Calculated properties

crystal & symmetry & theory & volume-normalized absorption cross section of a small nanosphere in water (400–700 nm) [μm²/μm³] & volume-normalized absorption cross section of a small nanosphere in water (700–1350 nm) [μm²/μm³] \\
\hline
Zr$_4$BaS$_8$ & R-3m, no. 166 & r2SCAN+rVV10 & 8.1 & 13 \\